Calculated properties

W2Zn (space group Cmme) / OFR2 / density 15.82 g/cm³ / states at Fermi level 0.33 per eV per atom
hexagonal Co$_3$Pd (space group P-6m2), magnetic ordering: ferromagnetic / WC / volume 11.7 Å³/atom
B2 AuMg, biaxially strained by +0.75% in the (001) plane / PBEsol (remark: without LO-TO splitting) / top optical phonon 205 cm-1
AuZn2Ga (space group P4/mmm), (110) surface, 7.4 Å film / PBEsol / surface energy 0.56 J/m2
L10 FeNi, double counting: fixed, kelvin: 600 / r²SCAN+DMFT at 600 K with a fixed double counting, paramagnetic / paramagnet's gap by DMFT 0.0 eV
tetragonal MgTa$_2$Sn (space group P4/mmm), fixed MgZr$_2$Sn cell / LDA / calculated band gap 0.00 eV
monoclinic Ni(ClO$_3$)$_2$ (space group P2$_1$/c) / Boltzmann equation in the hybrid HSE06 / share of the lattice thermal conductivity that is tunnelling between modes at 300 K by the Boltzmann equation in HSE06 15.00 % / mean width of the phonons, as a share of their frequency, at 300 K by the Boltzmann equation in HSE06 3.80 %
Na6HfF12 (space group P-1) / r2SCAN / field gradient Vzz (Hf) 17.6 ×10²¹ V/m² / field gradient's asymmetry (Hf) 0.57 / quadrupole coupling size (Hf) 1434 MHz / highest NQR line (Hf) 297 MHz
tetragonal FeNi$_2$Ir (space group P4/mmm) / r2SCAN / width of hyperbolic range 0.00 eV / mean interband ε2 from 800 to 2500 nm 44
tetragonal MgMnTe$_2$ (space group P-4m2) / r²SCAN+rVV10 / nearest neighbours (Mn–Te) 2.73 Å / nearest neighbours (Mg–Te) 2.78 Å
monoclinic Ba$_2$Cu$_2$ThS$_5$ (space group C2/m) / r2SCAN / mean longitudinal polar phonon 28 meV
Rb4KPu3O12 (space group I4/m) / r²SCAN+U / other spins edge below the valence band top 0.44 eV / other spins edge above the conduction band bottom 0.36 eV